Computed values

* Mo2TcC3 (P-62m), (11-20) surface: RPBE E$_a$(N$_2$(g) dissociative adsorption, RPBE) 0.81 eV, dissociation barrier of adsorbed N$_2$ (RPBE) 1.29 eV, E$_{TS}$ for N$_2$ dissociation in RPBE 0.81 eV, DFT-RPBE adsorption energy E$_{ad}$ of molecularly adsorbed N$_2$ -0.48 eV, dissociative chemisorption energy of N$_2$ with fragments on neighbouring sites at the RPBE level -0.66 eV